Calculated properties

Formula  Space group  System  Method  Remark  Sommerfeld constant [mJ/(mol K²)]
WRuAl2  I4/mmm  -  PBEsol+DMFT  -  7.428
TaNb2SiC4  P3m1  P3m1 order with 40% unlike pairs  PBEsol+DMFT  -  10.448
Hf2Ru6C  Fm-3m  -  PBEsol+DMFT  -  17.433
Sc2MnCuSi4 (scandium manganese copper silicide)  Amm2, #38  -  PBEsol+DMFT  -  13.368
FeO2 (iron oxide)  P42nm, #102  -  PBEsol+DMFT  -  61.26
Fe3Cu2 intermetallic  R-3m, #166  -  PBEsol+DMFT  not the ground state  29.685
Cd2CoSn intermetallic  P63/mmc, #194  -  PBEsol+DMFT  -  4.220
TiF (titanium fluoride)  R-3m, #166  ultrathin sheet, layer count 4  PBEsol+DMFT  -  1.686